strontium metasilicate (SrSiO₃) in #2 by HSE06 => conventional cell volume (30 atoms) 428.4 Å³
scheelite-type sodium perrhenate by AM05 => cell volume V (Z = 4) 352.5 Å³
Cs₂AuSbCl₆ in #225 by optB88-vdW => cell volume 1241 Å³, number of atoms in the cell 40, volume per atom 31.04 Å³
tantalum carbide (TaC) in #189 by PBEsol => volume of the conventional unit cell 71.34 Å³, number of atoms in the cell 6
ilmenite NiTiO3 in R-3 by HSEsol => unit cell volume (hexagonal axes, 30 atoms) 292.5 Å³, volume per atom 9.750 Å³
MgCo₅ in #189 by HSE06 (remark: doubtful) => unit cell volume (Z = 1) 77.09 Å³
GeRuSe₄ in #65 by MACE-MPA-0 (machine-learned potential) => unit cell volume (Z = 2) 276.8 Å³
Cs₂SnSeS₂ in #12 by r2SCAN+rVV10 => cell volume V (Z = 4) 881.5 Å³
RbAu2Br6Cl in P-1 by r2SCAN+rVV10 => unit cell volume 615.2 Å³, number of formula units Z 2
rubidium beryllium phosphate (RbBePO₄) in #33 by r2SCAN => cell volume 371.3 Å³, number of atoms in the cell 28
B1 calcium telluride by LDA => unit-cell volume 241.8 Å³, number of atoms in the cell 8
OsS2 in Pnnm by PBEsol => cell volume 91.77 Å³, number of formula units Z 2
CaRhZn₅ in #123 by HSE06 => unit-cell volume 131.3 Å³, number of formula units Z 1
In₃Al₂N₂As₃ in #160 by SevenNet-0 (machine-learned potential) => unit cell volume (hexagonal axes, Z = 3) 641.1 Å³
yttrium tungstate (Y₂W₃O₁₂) in #15 by r2SCAN+U => unit cell volume 916.6 Å³, number of atoms in the cell 68
bismuth oxide (Bi₂O₃) in #62 by PBE => volume of the conventional unit cell (20 atoms) 344.0 Å³, volume per atom 17.20 Å³
Al3Ga4N4P3 in Imm2 by MACE-MPA-0 (machine-learned potential) => unit cell volume (28 atoms) 418.6 Å³, volume per atom 14.95 Å³
Sc₂H₃Br₃ in #155 by PBE+D3(BJ) => unit cell volume (hexagonal axes, 24 atoms) 381.8 Å³, volume per atom 15.91 Å³
Hf₆NiSb₂ in #189 by r2SCAN => conventional cell volume 184.4 Å³, number of atoms in the cell 9
cadmium telluride (CdTe) in #181 by LDA => unit cell volume 179.0 Å³, number of atoms in the cell 6
Ti(SeO₃)₂ in #14 by r2SCAN => cell volume V (Z = 2) 254.3 Å³, volume per atom 14.13 Å³
Tl₂TeO₆ in #13 by r2SCAN+rVV10 => cell volume (36 atoms) 459.0 Å³
TiRh₇ in #225 by PBE => conventional cell volume 452.5 Å³, number of atoms in the cell 32
MgPdCu in #11 by r2SCAN => volume of the unit cell 685.9 Å³, number of atoms in the cell 48, volume per atom 14.29 Å³